DFT results

crystal & symmetry & method & interband ε2 (0.5 eV) & interband ε2 (0.75 eV) & interband ε2 (1 eV) & interband ε2 (1.25 eV) & interband ε2 (1.5 eV) & interband ε2 (2 eV) \\
\hline
Sr3Ga2Sn3 & Cmcm & r²SCAN & 44 & 29 & 24 & 19 & 17 & 21 \\